1. KGeON (Pca21), holes: r2SCAN+SOC highest power factor over relaxation time (300 K) 7.4 ×10¹⁰ W/(m K² s), highest power factor over relaxation time (600 K) 18 ×10¹⁰ W/(m K² s), highest power factor over relaxation time (900 K) 22 ×10¹⁰ W/(m K² s)
2. HfTiSe4 (P2/m), holes: HSE06+SOC highest power factor over relaxation time (300 K) 5.4 ×10¹⁰ W/(m K² s), highest power factor over relaxation time (600 K) 17 ×10¹⁰ W/(m K² s), highest power factor over relaxation time (900 K) 31 ×10¹⁰ W/(m K² s)
3. Al2Ca3O6 (I4/mmm), electrons in the conduction band: r2SCAN+SOC highest power factor over relaxation time (300 K) 8.9 ×10¹⁰ W/(m K² s), highest power factor over relaxation time (600 K) 21 ×10¹⁰ W/(m K² s), highest power factor over relaxation time (900 K) 32 ×10¹⁰ W/(m K² s)
4. Ba2CaTeO6 (Fm-3m), holes: r2SCAN+SOC highest power factor over relaxation time (300 K) 33 ×10¹⁰ W/(m K² s), highest power factor over relaxation time (600 K) 53 ×10¹⁰ W/(m K² s), highest power factor over relaxation time (900 K) 59 ×10¹⁰ W/(m K² s)
5. GaLaOSe2 (Pca21), electrons in the conduction band: HSE06+SOC highest power factor over relaxation time (300 K) 3.8 ×10¹⁰ W/(m K² s), highest power factor over relaxation time (600 K) 7.7 ×10¹⁰ W/(m K² s), highest power factor over relaxation time (900 K) 13 ×10¹⁰ W/(m K² s)
6. Au7Rb3 (Cmmm), valence-band holes: HSE06+SOC highest power factor over relaxation time (900 K) 0.060 ×10¹⁰ W/(m K² s)
7. SnPtS4 (P2/m), valence-band holes: HSE06+SOC highest power factor over relaxation time (300 K) 8.7 ×10¹⁰ W/(m K² s), highest power factor over relaxation time (600 K) 20 ×10¹⁰ W/(m K² s), highest power factor over relaxation time (900 K) 35 ×10¹⁰ W/(m K² s)
8. HgAg2GeTe2S2 (C2), valence-band holes: HSE06+SOC highest power factor over relaxation time (300 K) 13 ×10¹⁰ W/(m K² s), highest power factor over relaxation time (600 K) 34 ×10¹⁰ W/(m K² s), highest power factor over relaxation time (900 K) 50 ×10¹⁰ W/(m K² s)
9. Na2CS3 (C2/c), electrons in the conduction band: r2SCAN+SOC highest power factor over relaxation time (300 K) 8.7 ×10¹⁰ W/(m K² s), highest power factor over relaxation time (600 K) 19 ×10¹⁰ W/(m K² s), highest power factor over relaxation time (900 K) 28 ×10¹⁰ W/(m K² s)
10. scheelite-type PrAsO4, valence-band holes: HSE06 hybrid DFT highest power factor over relaxation time (300 K) 19 ×10¹⁰ W/(m K² s), highest power factor over relaxation time (600 K) 29 ×10¹⁰ W/(m K² s), highest power factor over relaxation time (900 K) 32 ×10¹⁰ W/(m K² s)
11. V2Ta2SrO11 (Cm), electrons in the conduction band: HSE06+SOC highest power factor over relaxation time (300 K) 4.3 ×10¹⁰ W/(m K² s), highest power factor over relaxation time (600 K) 12 ×10¹⁰ W/(m K² s), highest power factor over relaxation time (900 K) 21 ×10¹⁰ W/(m K² s)
12. Zn2Ba2O2TeSe (P3m1), valence-band holes: HSE06+SOC highest power factor over relaxation time (300 K) 4.1 ×10¹⁰ W/(m K² s), highest power factor over relaxation time (600 K) 7.1 ×10¹⁰ W/(m K² s), highest power factor over relaxation time (900 K) 9.6 ×10¹⁰ W/(m K² s)